Simulation summary

compound; symmetry; theory; largest site-resolved magnetic moment [μ_B]; magnetization [T]; energy by which FM order is favored over the best competing order [meV per magnetic atom]
Ta2VO6; P42/mnm; r2SCAN; 2.06; 0.00; -16